Simulation summary

PBEsol gives hexagonal Cr3 N1 (P6322, hexagonal) a cell volume (8 atoms) of 79.05 Å³.